Simulation summary

r2SCAN shifted to the HSE06 gap run on BiMgO(PO4) (P2_1/c, monoclinic) finished: refractive index n (λ → ∞) = 1.87, ε∞ = 3.50, real part of the complex refractive index at 589 nm = 1.90, zero-frequency electronic birefringence Δn(0) = 0.049, birefringence at 589 nm = 0.052, reciprocal dispersive power = 37
r2SCAN meta-GGA run on Nb4AuIn (Cmmm, orthorhombic) finished: ωp = 5.1 eV, rms Fermi velocity = 0.56 ×10⁶ m/s, total DOS at the Fermi level (both spins) = 0.56 per eV per atom, EPC constant λ = 0.45, transport electron-phonon coupling constant = 0.46, median phonon energy weighted by α_tr²F(ω)/ω = 20 meV
r2SCAN+rVV10 run on YCuMnTe3 (Cmcm) finished: occupied Te 5s band center relative to the valence band maximum = -11.32 eV, electron occupation of the 5p subshell per tellurium atom = 4.6, occupied Te 5p band center relative to the valence band maximum = -2.81 eV
r2SCAN+rVV10 run on SrAg5Te4 (Immm, orthorhombic) finished: bare conduction-electron plasma energy Ep = 2.30 eV, minimum unscreened plasma energy over polarizations = 1.60 eV, lowest plasmon energy ħω_pl = 12.57 eV, solar-weighted absorptance of an optically thick sample = 71 %, luminous transmittance of a 10 nm thick film = 63 %, width of the energy range where the principal components of Re ε differ in sign = 0.00 eV
r2SCAN+U+rVV10 run on K2MnGeCl6 (P-1, triclinic) finished: energy above the convex hull = 43 meV atom⁻¹, density = 2.70 g/cc
r2SCAN meta-GGA run on KLiTe (Pnma, orthorhombic) finished: a = 8.403 Å, b lattice parameter = 4.939 Å, c-axis length = 8.424 Å, density = 3.299 g/cc, average nearest-neighbour interatomic distance = 3.072 Å, average distance from Te to its 4 nearest neighbors = 2.947 Å
r2SCAN meta-GGA run on SrFe2P2(1 0 3) slab (I4/mmm, tetragonal), outermost layer Fe, subsurface P finished: mean in-plane tensile surface stress = 0.5 N/m
r2SCAN with HSE06 band edges run on tantalum nitride/indium phosphide (110) Schottky contact (remark: this method failed a lab check: a barrier's change between two contacts on one III–V crystal; this method failed a lab check: a barrier's change between two nitrides or other such compounds on Si or Ge) finished: n-type SBH = 0.289 eV, p-type SBH = 1.05 eV
r2SCAN meta-GGA run on K4Hf5O12 (P-3m1, trigonal), absolute temperature 600 K finished: force from third-order IFCs as % of that from second-order IFCs at classical thermal displacements = 20, percentage contribution of four-phonon processes to the scattering of heat-carrying phonons = 15, percentage of lattice thermal conductivity from wave-like tunnelling = 31
r2SCAN+U run on gadolinium nickelate (GdNiO3) (R-3c, rhombohedral) finished: B0 = 188 GPa
r2SCAN+rVV10 run on MgSn3Se4 (R-3m, rhombohedral) finished: absorptive part of the interband relative permittivity at 0.5 eV = 1.4, absorptive part of the interband relative permittivity at 0.75 eV = 1.4, absorptive part of the interband relative permittivity at 1 eV = 1.6, absorptive part of the interband relative permittivity at 1.25 eV = 6.0, absorptive part of the interband relative permittivity at 1.5 eV = 9.6, absorptive part of the interband relative permittivity at 2 eV = 22
r2SCAN meta-GGA run on PZT 50/50 (Pb2ZrTiO6) (P4mm, tetragonal) finished: Pb-site Vzz = -5.71 ×10²¹ V/m², EFG asymmetry parameter η at the Pb site = 0.59, Zr-site Vzz = 1.38 ×10²¹ V/m², EFG asymmetry parameter η at the Zr site = 0.00, abs(CQ) for Zr = 5.89 MHz, highest-frequency Zr NQR line = 1.77 MHz
PBEsol+DMFT run on B2 TiRu (Pm-3m), -1% uniaxial strain along [111] finished: maximum PM-phase persistent d-shell moment = 0.033 Bohr magnetons, largest unscreened (instantaneous) d-shell local moment = 1.556 Bohr magnetons, m*/m_band = 1.116
MACE-MPA-0 (machine-learned potential) run on KLiCdO2 (P3m1, trigonal) finished: B0 = 51 GPa
HSE06 hybrid DFT run on C5H4O4 (Cmcm, orthorhombic) finished: calculated band gap Eg = 6.20 eV
r2SCAN meta-GGA run on MgCrTiS4 (Imma, orthorhombic) finished: average volume per atom = 19.5 Å³/atom